Simulation summary

formula & space group & case & functional & remark & result & measured \\
\hline
Ru$_2$Se$_6$Sr & P$\bar{3}$1m, #162 & - & PBEsol+DMFT & - & γ 7.794 mJ/(mol K²) & - \\
MoNi2Pt2 & C2/m & - & r²SCAN & - & energy above hull (E$_{hull}$) 30 meV per atom; cohesion energy 5.46 eV per atom; Fermi-level density of states 0.79 per eV per atom; unrenormalized Sommerfeld coefficient γ$_0$ 9.25 mJ/(mol K²); mass density 14.99 g/cm³; heat of formation with spin-orbit effects included -0.200 eV per atom & - \\
alpha-molybdenum diboride (MoB2) & P6/mmm, #191 & -0.5% uniaxial strain along [1-100] & PBEsol+DMFT & - & γ 4.080 mJ/(mol K²) & unstrained MoB2 (phase not stated): Sommerfeld coefficient = 3.39 mJ/(mol K²) \\
Ni$_2$P$_2$Sr & I4/mmm, #139 & (100) slab, 11.7 Å film & PBEsol+DMFT & - & γ 8.900 mJ/(mol K²) & - \\
Bi$_4$Ce$_2$Ni & P$\bar{4}$m2, #115 & - & r2SCAN+rVV10 & - & energy above hull (E$_{hull}$) 0.0 meV per atom; cohesion energy 4.08 eV per atom; Fermi-level density of states 0.48 per eV per atom; unrenormalized Sommerfeld coefficient γ$_0$ 7.91 mJ/(mol K²); mass density 9.96 g/cm³; heat of formation with spin-orbit effects included -0.673 eV per atom & - \\
SrSiO3 & Pm-3m & - & r²SCAN & - & C$_V$,m at 50 K 6.0 J/(mol K); C$_V$,m at 100 K 27.0 J/(mol K); C$_V$,m at 200 K 67.5 J/(mol K); C$_V$,m at 298 K 90.0 J/(mol K); C$_V$,m at 600 K 114.0 J/(mol K); C$_V$,m at 1000 K 120.5 J/(mol K) & SrSiO3 (C2/c): heat capacity = 88.5 J/(mol K) (298 K) \\
Nb2ZnAl3 & R-3m & - & PBEsol+DMFT & - & γ 4.578 mJ/(mol K²) & - \\
Ba2GdCu3O7 & Pmmm & - & r²SCAN & - & energy above hull (E$_{hull}$) 6 meV per atom; cohesion energy 5.08 eV per atom; Fermi-level density of states 0.20 per eV per atom; unrenormalized Sommerfeld coefficient γ$_0$ 6.2 mJ/(mol K²); mass density 7.02 g/cm³ & - \\
H$_{12}$SbTl$_7$ & Pm, #6 & - & r²SCAN & - & energy above hull (E$_{hull}$) 59 meV per atom; cohesion energy 2.21 eV per atom; Fermi-level density of states 0.18 per eV per atom; unrenormalized Sommerfeld coefficient γ$_0$ 8.4 mJ/(mol K²); mass density 5.72 g/cm³; heat of formation with spin-orbit effects included 0.053 eV per atom & - \\
amorphous Si$_{0.5}$Ti$_{0.25}$Zr$_{0.25}$O$_2$ & - & - & r2SCAN+rVV10 & a learned potential made the glass & phonon contribution to the entropy at 300 K 1.94 k_B per atom; zero-point energy 88.1 meV per atom & - \\
amorphous Cu$_{0.64}$La$_{0.23}$Mg$_{0.13}$ & - & - & r²SCAN & a learned potential made the glass & DOS(E$_F$) 0.55 per eV per atom; bare electronic specific heat coefficient 1.6 ×10⁻⁴ k_B/K per atom & - \\
AuInNi & Imma, #74 & - & PBEsol+DMFT & - & γ 3.603 mJ/(mol K²) & - \\
SrAsF5 & Pbcm & - & r²SCAN & - & lattice vibrational entropy at 50 K 21.7 J/(mol K); lattice vibrational entropy at 100 K 64.4 J/(mol K); lattice vibrational entropy at 200 K 140.0 J/(mol K); lattice vibrational entropy at 298 K 197.4 J/(mol K); lattice vibrational entropy at 600 K 310.8 J/(mol K); lattice vibrational entropy at 1000 K 397.6 J/(mol K) & - \\
Mo$_2$PtTi$_3$ & P4/mmm, #123 & - & r²SCAN & - & energy above hull (E$_{hull}$) 81 meV per atom; cohesion energy 5.60 eV per atom; Fermi-level density of states 0.94 per eV per atom; unrenormalized Sommerfeld coefficient γ$_0$ 13.26 mJ/(mol K²); mass density 9.39 g/cm³; heat of formation with spin-orbit effects included -0.429 eV per atom & - \\
rock-salt NaBr & Fm-3m & - & r2SCAN+rVV10 & - & C$_V$,m at 50 K 22.4 J/(mol K); C$_V$,m at 100 K 38.8 J/(mol K); C$_V$,m at 200 K 46.6 J/(mol K); C$_V$,m at 298 K 48.4 J/(mol K); C$_V$,m at 600 K 49.6 J/(mol K); C$_V$,m at 1000 K 49.8 J/(mol K) & heat capacity = 51.38 J/(mol K) (298 K) \\
CuAg3Br2Cl6 & Cm & - & PBEsol+DMFT & - & γ 10.50 mJ/(mol K²) & - \\
Mg3Pt4B3 & I-43d & - & r²SCAN & - & energy above hull (E$_{hull}$) 48 meV per atom; cohesion energy 5.21 eV per atom; Fermi-level density of states 0.12 per eV per atom; unrenormalized Sommerfeld coefficient γ$_0$ 2.8 mJ/(mol K²); mass density 11.42 g/cm³; heat of formation with spin-orbit effects included -0.547 eV per atom & - \\
CoGeHf$_4$ & P4/mcc, #124 & - & r²SCAN & - & energy above hull (E$_{hull}$) 69 meV per atom; cohesion energy 6.10 eV per atom; Fermi-level density of states 1.13 per eV per atom; unrenormalized Sommerfeld coefficient γ$_0$ 15.96 mJ/(mol K²); mass density 12.56 g/cm³; heat of formation with spin-orbit effects included -0.434 eV per atom & - \\
Al$_2$B$_2$Fe$_3$ & Cmmm, #65 & - & PBEsol+DMFT & - & γ 33.285 mJ/(mol K²) & - \\
NbO$_6$Pb$_2$Ti & P4/mmm, #123 & -1% biaxial strain in the (001) plane & PBEsol+DMFT & - & γ 8.11 mJ/(mol K²) & - \\
Ca$_3$HfPd$_4$ & P4/mmm, #123 & - & r²SCAN & - & energy above hull (E$_{hull}$) 20 meV per atom; cohesion energy 4.31 eV per atom; Fermi-level density of states 0.44 per eV per atom; unrenormalized Sommerfeld coefficient γ$_0$ 8.32 mJ/(mol K²); mass density 7.24 g/cm³; heat of formation with spin-orbit effects included -0.676 eV per atom & - \\
Nb$_2$PdPt & Cmmm, #65 & - & r²SCAN & - & energy above hull (E$_{hull}$) 31 meV per atom; cohesion energy 6.17 eV per atom; Fermi-level density of states 0.69 per eV per atom; unrenormalized Sommerfeld coefficient γ$_0$ 6.48 mJ/(mol K²); mass density 12.55 g/cm³; heat of formation with spin-orbit effects included -0.512 eV per atom & - \\
Sn-alloyed Co$_2$Al$_9$ (Sn site fraction 2/18 on the Al sublattice) & - & - & r²SCAN & it fails the test of stability & relative formation volume -4.27 %; formation enthalpy ΔH$_f$ -0.2260 eV/atom; E$_{hull}$ (compound itself excluded from the hull) 0.0570 eV/atom & - \\
Bi$_2$INdO$_4$ & P4/mmm, #123 & - & r²SCAN & - & lattice vibrational entropy at 50 K 33.6 J/(mol K); lattice vibrational entropy at 100 K 87.2 J/(mol K); lattice vibrational entropy at 200 K 174.4 J/(mol K); lattice vibrational entropy at 298 K 240.0 J/(mol K); lattice vibrational entropy at 600 K 368.8 J/(mol K); lattice vibrational entropy at 1000 K 468.0 J/(mol K) & - \\
NiGaO3 & P-1 & - & r2SCAN+U & - & C$_V$,m at 50 K 7.0 J/(mol K); C$_V$,m at 100 K 29.0 J/(mol K); C$_V$,m at 200 K 69.0 J/(mol K); C$_V$,m at 298 K 91.5 J/(mol K); C$_V$,m at 600 K 114.5 J/(mol K); C$_V$,m at 1000 K 121.0 J/(mol K) & - \\
AlMg$_3$Pd$_2$ & Fd$\bar{3}$m, #227 & - & r²SCAN & - & energy above hull (E$_{hull}$) 0.0 meV per atom; cohesion energy 3.47 eV per atom; Fermi-level density of states 0.40 per eV per atom; unrenormalized Sommerfeld coefficient γ$_0$ 5.70 mJ/(mol K²); mass density 5.01 g/cm³ & - \\
B$_5$Ba$_2$Ru$_3$ & C2, #5 & - & r²SCAN & - & energy above hull (E$_{hull}$) 67 meV per atom; cohesion energy 5.72 eV per atom; Fermi-level density of states 0.32 per eV per atom; unrenormalized Sommerfeld coefficient γ$_0$ 7.5 mJ/(mol K²); mass density 6.91 g/cm³ & - \\
Al$_2$Mn & P4/mmm, #123 & - & PBEsol+DMFT & - & γ 21.450 mJ/(mol K²) & - \\
Fe$_4$Ga$_3$Zn & R$\bar{3}$m, #166 & - & PBEsol+DMFT & - & γ 106.24 mJ/(mol K²) & - \\
CaO$_{12}$S$_3$Zr & R3c, #161 & - & r²SCAN & - & C$_V$,m at 50 K 68 J/(mol K); C$_V$,m at 100 K 134 J/(mol K); C$_V$,m at 200 K 218 J/(mol K); C$_V$,m at 298 K 274 J/(mol K); C$_V$,m at 600 K 360 J/(mol K); C$_V$,m at 1000 K 398 J/(mol K) & - \\
ZrPdCuAl & P-6m2 & - & r²SCAN & - & energy above hull (E$_{hull}$) 22 meV per atom; cohesion energy 4.93 eV per atom; Fermi-level density of states 0.61 per eV per atom; unrenormalized Sommerfeld coefficient γ$_0$ 5.76 mJ/(mol K²); mass density 7.36 g/cm³ & - \\
Ga$_2$MgPd$_5$ & I4/mmm, #139 & - & r²SCAN & - & energy above hull (E$_{hull}$) 77 meV per atom; cohesion energy 4.08 eV per atom; Fermi-level density of states 0.20 per eV per atom; unrenormalized Sommerfeld coefficient γ$_0$ 3.76 mJ/(mol K²); mass density 9.76 g/cm³ & - \\